First-principles data

Ca4GeS5 (I4) / r²SCAN / nearest neighbours (Ge–S) 2.39 Å / nearest neighbours (Ca–S) 2.82 Å
Pa-3 PdAs2(100) on R-3m LaCuO2(01-12) / r2SCAN+rVV10 (remark: this method failed a lab check: work of separation) / work of separation 0.830 J/m²
Sc$_{10}$Sn$_{3}$Te$_{3}$ (P-62m) / r²SCAN (remark: metallic, and in good metals electrons carry most of the heat) / bulk over shear modulus 1.67 / longitudinal sound speed 4.99 km/s / transverse sound speed 2.88 km/s / mean sound speed 3.20 km/s / Debye temperature 334 K / minimum lattice thermal conductivity 0.74 W/(m K)
ordered In$_{0.5}$Ga$_{0.5}$As (P3m1), biaxially strained by +1.6% in the (10-10) plane / GGA-PBEsol / energy relative to the unstrained cell 4.483 meV/atom / mean in-plane stress, positive in tension 1.842 GPa
CuIn$_{2}$Se$_{3}$S (P1) / r2SCAN+rVV10 / colour CIELAB (L*) 51 / colour CIELAB (a*) -1 / colour CIELAB (b*) -15 / colour CIELAB (C*) 15
NaLiSi$_{2}$O$_{5}$·2H$_{2}$O (C2/c) / r²SCAN / energy above hull 0.0 meV/atom / cohesive energy 4.84 eV/atom / density 2.26 g/cm³ [measured: density = 2.24 g/cm³ (silinaite)]
K2Mg(SO4)2·6H2O (P21/c) / r²SCAN / highest phonon frequency 3529 cm-1 / highest longitudinal phonon frequency at gamma 3529 cm-1 / mean phonon frequency 928 cm-1 / Debye temperature of the mean phonon frequency 1779 K / widest phonon gap 1604 cm-1 / zero point energy 172.5 meV/atom
InCrF$_{6}$ (R-3), 300 K / r2SCAN+U / lattice thermal conductivity within one 100 nm grain (a) 4.0 W/(m K) / lattice thermal conductivity within one 100 nm grain (b) 4.0 W/(m K) / lattice thermal conductivity within one 100 nm grain (c) 5.6 W/(m K)
amorphous Al$_{0.88}$Ti$_{0.12}$O$_{1.56}$ / r2SCAN+rVV10 (remark: a learned potential made the glass) / electronic dielectric constant 3.14 / static dielectric constant 10.5
C8H4N8 (P21) / r2SCAN+rVV10 / energy above hull 402 meV/atom / cohesive energy 5.19 eV/atom / density 1.65 g/cm³
ordered Ba$_{0.5}$Sr$_{0.5}$CuO$_{2}$ (Amm2) / r2SCAN+U / largest spin moment within a sphere 0.56 μB
TaNb$_{3}$B$_{3}$C (Cm) / GGA-PBEsol / transverse speed of sound in a polycrystal 4.387 km/s / elastic Debye temperature 652.3 K
MnNbN (P4/nmm) / r²SCAN / largest atomic moment 2.85 μB / magnetisation 0.00 T / size of the spin polarisation at Fermi level 0.00 % / lead of parallel spins over the best other order -138 meV per magnetic atom
wolframite-type InNbO$_{4}$ / r²SCAN / lowest optical phonon at the zone centre (negative if imaginary) 119.1 cm⁻¹
Zr2AuZn3 (R-3m) / PET-OMat-S (machine-learned potential) / volume 17.6 Å³ per atom
MgCoZn (Imma) / r²SCAN / volume 14.4 Å³ per atom
PNO (P-4) / HSE06+BSE / binding energy of the lowest direct exciton 0.700 eV / refractive index at 589 nm with excitons 1.855
ScTi$_{2}$GaC (P4/mmm) / r²SCAN / resistivity times mean free path along worst axis 15.4 ×10⁻¹⁶ Ω m²
BaZnVF7 (P21/c) / r2SCAN+U / bulk modulus 66 GPa
monoclinic TbO(OH), (10-1) face, top layer H, then O, from the bulk band edges / HSE (remark: 4f levels left out) / surface electron affinity 0.78 eV
W4Al3 (I4/mmm) / GGA-PBEsol / lowest optical phonon at the zone centre (negative if imaginary) 86.00 cm⁻¹ / resistivity from phonons at 300 K (in the basal plane) 54.87 μΩ cm / resistivity from phonons at 300 K (along c) 215.0 μΩ cm / electron-phonon coupling constant λ 0.996 / electrons' mean free path at 300 K 6.422 nm
Mg$_{30}$FeNbO$_{32}$ (P4/mmm) / r2SCAN+U / energy above hull 70 meV/atom / density 3.82 g/cm³
TlRuTeO6 (P312) / r2SCAN shifted to the HSE06 gap / refractive index at long wavelengths 2.36 / electronic permittivity 5.55 / refractive index at 589 nm 2.75 / birefringence at long wavelengths 0.163 / birefringence at 589 nm 0.213 / onset of direct absorption at 1 per μm 1.60 eV
Cd3Te2Se (Cc), Er on Cd's site, site 4a at 0 0.08 0, in the growth that favours it most / r2SCAN+rVV10 with HSE06 band edges / formation energy with Fermi level in mid gap 1.03 eV
SnNbF$_{7}$ (P2$_{1}$/m), vacancy on the F sublattice (V$_\text{F}$), atomic position 2e: 0.38, 0.25, 0.42 / r2SCAN+rVV10 with HSE06 band edges (remark: By its imaginary polar vibration the perfect crystal would distort at 0 K, and these numbers are for the undistorted form) / zero phonon line (hole capture at charge 0) 3.34 eV / relaxation energy (hole capture at charge 0) 1.35 eV / mean phonon energy (hole capture at charge 0) 57 meV / lower bound on the Huang Rhys factor (hole capture at charge 0) 23.6 / classical barrier to nonradiative capture (hole capture at charge 0) 0.74 eV / emission peak if radiative (hole capture at charge 0) 1.99 eV
MgAuZn$_{11}$ (C2/m) / r²SCAN / electrons per atom (filled shells, Au 5d) 9.8 / band centre from the Fermi level (filled shells, Au 5d) -5.70 eV / electrons per atom (filled shells, Zn 3d) 10 / band centre from the Fermi level (filled shells, Zn 3d) -7.93 eV
RuRh$_{4}$Ga$_{5}$ (P4/mmm) / HSE / elastic constant C33 362.1 GPa / elastic constant C44 91.13 GPa / Poisson's ratio (Hill average) 0.306 / longitudinal speed of sound in a polycrystal 5.687 km/s / transverse speed of sound in a polycrystal 3.007 km/s / elastic Debye temperature 420.8 K
BaAuGa2 (Cmcm) / r²SCAN / formation energy -0.58 eV per atom
Ti2O(PO4)2·H2O (P21) / r²SCAN / energy above hull 0.0 meV/atom / cohesive energy 5.61 eV/atom / density 3.09 g/cm³ [measured: density = 3.13 g/cm³ (X-ray density)]
V$_{2}$Ir$_{3}$Pt (Cmmm) / r²SCAN / magnetisation 0.20 T / spin polarisation at Fermi level 41 %
wurtzite GaSb (P6$_{3}$mc), Zn substituting for Ga (Zn$_\text{Ga}$), defect formation energy minimized over growth conditions / r2SCAN+rVV10 with HSE06 band edges / formation energy with Fermi level at valence band top (charge 0) 0.10 eV / formation energy with Fermi level at valence band top (charge -1) 0.12 eV
W$_{2}$PtPd$_{3}$ (Pmm2) / r²SCAN / formation energy -0.14 eV per atom